DFT results

Ga3AlAs4 (R3m) by PET-OMAD-S+D3(BJ) (machine-learned potential) → lowest optical phonon frequency at Γ (imaginary shown as negative) 45.40 cm⁻¹, average lattice thermal conductivity at 300 K 27.14 W/m·K, κL (⊥ c, 300 K) 29.57 W/m·K, Tr(κL)/3 at 300 K with zero isotopic mass variance 27.52 W/m·K
NbO4Sc (P2_1/c) by r²SCAN+D3(BJ)-ATM → lowest optical phonon frequency at Γ (imaginary shown as negative) -94.36 cm⁻¹, average high-frequency dielectric constant 5.315, long-wavelength index of refraction (isotropic average) 2.305
D022 Al3Ta, +2% isotropic strain within the (001) plane by HISS+SOC → lowest optical phonon frequency at Γ (imaginary shown as negative) 166.4 cm⁻¹
Pb5Sn3 (P-43m) by HSE06 → lowest optical phonon frequency at Γ (imaginary shown as negative) 14.43 cm⁻¹
InIr3V2 (P4/mmm) by PBEsol → lowest optical phonon frequency at Γ (imaginary shown as negative) 63.15 cm⁻¹
MgLi2SnTe4 (I-4), at 1 GPa by WC → lowest optical phonon frequency at Γ (imaginary shown as negative) 34.91 cm⁻¹
LaMoO6Ra2 (Fm-3m), -1.5% isotropic strain within the (001) plane by PBEsol → lowest optical phonon frequency at Γ (imaginary shown as negative) -82.72 cm⁻¹
C5Zr4 (I4/m) by HSE06 → lowest optical phonon frequency at Γ (imaginary shown as negative) 176.8 cm⁻¹
BaAu2Si2 (I4/mmm) by PBEsol → lowest optical phonon frequency at Γ (imaginary shown as negative) 48.17 cm⁻¹
OPbTeZn (P6_3mc) by PBEsol → lowest optical phonon frequency at Γ (imaginary shown as negative) 31.98 cm⁻¹, average high-frequency dielectric constant 10.45, long-wavelength index of refraction (isotropic average) 3.232
BrCl2NbO (C2/m), under 8 GPa by PET-OMat-S+D3(BJ) (machine-learned potential) → lowest optical phonon frequency at Γ (imaginary shown as negative) 41.96 cm⁻¹
rhombohedral Al4C3 by r2SCAN → lowest optical phonon frequency at Γ (imaginary shown as negative) 179.5 cm⁻¹
CoRuSi2Ti2 (Pmn2_1) by PBEsol → lowest optical phonon frequency at Γ (imaginary shown as negative) 109.8 cm⁻¹
Al3Cu3NbTa (P4mm), +1.5% isotropic strain within the (001) plane by PBEsol → lowest optical phonon frequency at Γ (imaginary shown as negative) 112.8 cm⁻¹
Al3AsIn3P5 (Cm), lattice fixed to that of In3Al3P5Sb by PBEsol → lowest optical phonon frequency at Γ (imaginary shown as negative) 57.42 cm⁻¹
AlB3P2As2 (Cmm2), on the lattice of AlB3P2Sb2 by r2SCAN → lowest optical phonon frequency at Γ (imaginary shown as negative) 157.8 cm⁻¹
LaNiSn (P6_3/mmc) by HSE06 → lowest optical phonon frequency at Γ (imaginary shown as negative) 44.48 cm⁻¹
SrCoGa (P4/nmm) by PBEsol → lowest optical phonon frequency at Γ (imaginary shown as negative) 84.18 cm⁻¹
LuN3W (Ama2) by PET-OMAD-S (machine-learned potential) → lowest optical phonon frequency at Γ (imaginary shown as negative) 68.41 cm⁻¹
In3Sc3Si2Zn (P-62m) by PET-OMAD-S (machine-learned potential) → lowest optical phonon frequency at Γ (imaginary shown as negative) 69.37 cm⁻¹
In5N2As2Sb (R3m) by PET-OMAD-S (machine-learned potential) → lowest optical phonon frequency at Γ (imaginary shown as negative) 24.04 cm⁻¹
ordered Ba0.5Sr1.5CoPdN (Fmmm), +1% isotropic strain within the (010) plane by r2SCAN → lowest optical phonon frequency at Γ (imaginary shown as negative) -32.89 cm⁻¹
CoP4Ru3Y2 (C222), -1% isotropic strain within the (001) plane by PET-OMat-S (machine-learned potential) → lowest optical phonon frequency at Γ (imaginary shown as negative) 106.1 cm⁻¹
ordered In2Se2.5S0.5 (Pm), lattice fixed to that of Sc4Se5S by HSE06 → lowest optical phonon frequency at Γ (imaginary shown as negative) 27.84 cm⁻¹